Computed values

When rhombohedral KIO3 (space group R3m, No. 160) is calculated with PET-OMAD-S (machine-learned potential), the volume of the unit cell (hexagonal axes) is 252.9 Å³ and the number of atoms in the cell is 15.

When monoclinic Ga2Ru8TaZr5 (space group P2/m, No. 10) is calculated with SevenNet-l3i5 (machine-learned potential), the unit cell volume (16 atoms) is 265.3 Å³.

When tetragonal Ti2CdSrN4 (space group P4mm, No. 99) is calculated with MACE-MPA-0+D3(BJ) (machine-learned potential), the unit cell volume is 108.4 Å³, the number of formula units Z is 1 and the volume per atom is 13.55 Å³.

We ran DFT (PBEsol) on cubic double perovskite BiYBa2O6 and found that its unit cell volume is 628.6 Å³ and its number of atoms in the cell is 40.

We ran MACE-MPA-0 (machine-learned potential) on orthorhombic FeMgPb2O4 (space group Pmmm, No. 47) and found that its unit cell volume is 120.4 Å³, its number of atoms in the cell is 8 and its volume per atom is 15.05 Å³.

When tetragonal InScCa2O (space group P4/mmm, No. 123) is calculated with r2SCAN meta-GGA, the volume of the conventional unit cell (5 atoms) is 103.9 Å³.

When orthorhombic MgCaS2 (space group Cmcm, No. 63) is calculated with DFT (PBEsol), the unit cell volume is 348.3 Å³ and the number of formula units Z is 4.

When monoclinic Ni3CoCr (space group Cm, No. 8) is calculated with HSE12s (remark: doubtful), the volume of the unit cell is 137.1 Å³, the number of atoms in the cell is 10 and the volume per atom is 13.71 Å³.

When Sr2NbSnO6 (space group P4/mmm) is calculated with SevenNet-0 (machine-learned potential), the volume of the conventional unit cell (Z = 1) is 139.5 Å³.

We ran r2SCANh on orthorhombic BiY3O7 (space group Cmcm, No. 63) and found that its unit cell volume (Z = 4) is 603.2 Å³ and its volume per atom is 13.71 Å³.

When Cd2ZnSTe2 (space group Imm2) is calculated with DFT-LDA, the unit cell volume (12 atoms) is 332.8 Å³.

When Ir2TiAl (space group P4/mmm) is calculated with r2SCAN meta-GGA, the conventional cell volume (Z = 1) is 57.08 Å³.